DFT results

| formula | symmetry | method | remark | result |
|---|---|---|---|---|
| Tl2AgTiF6 | Fm-3m | PBEsol | doubtful: the cells may be in different spin or electronic states, so their differences needn't come from the stated change | cell volume 673.0 Å³; number of formula units Z 4; volume per atom 16.82 Å³ |
| EuNi2In2 | C2/m | PET-OMat-S (machine-learned potential) | - | unit cell volume (10 atoms) 208.4 Å³ |
| orthorhombic AlInO3 | No. 74 | PBE | - | unit-cell volume (20 atoms) 206.6 Å³ |
| Pb2ZrO5 | P21/c | r2SCAN+rVV10 | - | unit-cell volume 474.9 Å³; number of formula units Z 4 |
| orthorhombic Be8S7O | No. 44 | PBEsol | - | unit-cell volume 439.1 Å³; number of formula units Z 2; volume per atom 13.72 Å³ |
| α-potassium carbonate | - | PBEsol | - | conventional cell volume 196.1 Å³; number of atoms in the cell 12 |
| rhombohedral TaScHg2O6 | No. 148 | r2SCAN+rVV10 | - | conventional cell volume (hexagonal axes, Z = 3) 372.0 Å³; volume per atom 12.40 Å³ |
| tetragonal In2Nb5 | No. 139 | r2SCAN+rVV10 | - | conventional cell volume (14 atoms) 264.0 Å³; volume per atom 18.86 Å³ |